DFT results

compound & space group & theory & result \\
\hline
ZnCdCa$_{2}$O$_{4}$ & P4/mmm & PBE & conventional cell volume 105.0 Å³; number of formula units Z 1 \\
CoZr$_{2}$ & I4/mmm & r2SCAN & conventional cell volume (Z = 2) 112.2 Å³ \\
CaCuBi & P63mc & PBE & conventional cell volume (6 atoms) 146.6 Å³ \\
IrMn$_{2}$N & P-6m2 & r2SCAN & conventional cell volume (Z = 1) 45.36 Å³ \\
Ga2BiP & I-42d & HSE06+D3 & conventional cell volume 388.6 Å³; number of atoms in the cell 16 \\
Zr$_{2}$O & P4$_{2}$/mnm & PET-MAD-S 1.6 (machine-learned potential) & conventional cell volume (Z = 2) 96.22 Å³ \\
Li4Zn3Pb & I-42d & r2SCAN & conventional cell volume (32 atoms) 509.8 Å³ \\
LiPoO$_{2}$Br & P2$_{1}$/m & PET-MAD-S 1.6 (machine-learned potential) & conventional cell volume (10 atoms) 187.1 Å³ \\
LiHS & Fdd2 & r2SCAN & conventional cell volume 778.1 Å³; number of atoms in the cell 48 \\
PtNiY$_{2}$Ca$_{4}$ & Amm2 & r2SCAN & conventional cell volume (Z = 2) 475.5 Å³; volume per atom 29.72 Å³ \\
Ge3Sc2Se3Te3 & R3m & rev-vdW-DF2 & conventional cell volume (hexagonal axes) 861.2 Å³; number of formula units Z 3 \\
CsC$_{8}$Te & P-1 & r2SCAN+rVV10 & conventional cell volume (20 atoms) 380.4 Å³ \\
AgPS & Pnma & LDA & conventional cell volume (Z = 4) 235.6 Å³ \\
ordered Si$_{1.5}$Ge$_{0.5}$N$_{2}$O & P1 & LDA & conventional cell volume 120.0 Å³; number of atoms in the cell 10 \\
CuFe$_{2}$La$_{5}$ & I4/mcm & r2SCAN & conventional cell volume 879.0 Å³; number of atoms in the cell 32 \\
Pt2CuAl & Pmmm & PET-OMAD-S (machine-learned potential) & conventional cell volume 54.44 Å³; number of atoms in the cell 4 \\
ordered Cd$_{0.25}$Zn$_{0.75}$S$_{0.75}$Se$_{0.25}$ & P3m1 & Stillinger-Weber (force field) & conventional cell volume 172.9 Å³; number of atoms in the cell 8; volume per atom 21.61 Å³ \\
Cu$_{2}$USi$_{2}$ & I4/mmm & PBEsol & conventional cell volume 151.1 Å³; number of atoms in the cell 10 \\
Cd2SeTe & P-4m2 & Stillinger-Weber (force field) & conventional cell volume (4 atoms) 122.9 Å³ \\
V2O5 & Pbam & r2SCAN & conventional cell volume (Z = 2) 191.1 Å³ \\
SnSiO4 & P2 & r2SCAN & conventional cell volume 251.2 Å³; number of formula units Z 3 \\
Bi$_{4}$Sb$_{2}$S$_{3}$ & P-3m1 & r2SCAN+D3(BJ) & conventional cell volume 255.2 Å³; number of atoms in the cell 9; volume per atom 28.36 Å³ \\
Ga$_{3}$Co & P4$_{2}$/mnm & LDA & conventional cell volume (16 atoms) 234.4 Å³ \\
Ba2AuAl7 & P-4m2 & SCAN & conventional cell volume 229.4 Å³; number of atoms in the cell 10 \\